Simulation summary

phonons at Γ and the response to a field (r²SCAN) gives Ba₂ZnN₂ (I4/mmm) (temperature: 600, bands: hse06, carriers: electrons, doping: 19) a total (electronic + ionic) dielectric constant passed to AMSET of 28.6 and an effective polar optical phonon energy ħω_po of 36 meV.

phonons at Γ and the response to a field (r²SCAN) gives Cd2SbBr (I-42d) a total (electronic + ionic) dielectric constant passed to AMSET of 13.0 and an effective polar optical phonon energy ħω_po of 13 meV.